Calculated properties

1. Nb2VSi6 (C222): r²SCAN mean interband ε″ (800–2500 nm) 16
2. BaCu2Sb2 (C2/m): r²SCAN mean interband ε″ (800–2500 nm) 16
3. Al<sub>2</sub>ZnPd<sub>9</sub> (P4/mmm): r²SCAN mean interband ε″ (800–2500 nm) 30
4. Pt12AgZn3 (P4/mmm): r²SCAN mean interband ε″ (800–2500 nm) 53
5. Ni<sub>3</sub>Hf<sub>2</sub>Si<sub>4</sub> (Cmce): r²SCAN mean interband ε″ (800–2500 nm) 32
6. CuCoAs (P4/nmm): r²SCAN mean interband ε″ (800–2500 nm) 26
7. dimolybdenum nitride (Mo<sub>2</sub>N) (P6<sub>3</sub>/mmc): r²SCAN mean interband ε″ (800–2500 nm) 19
8. Sn<sub>3</sub>Rh<sub>4</sub>La<sub>2</sub> (Cmce): r²SCAN mean interband ε″ (800–2500 nm) 39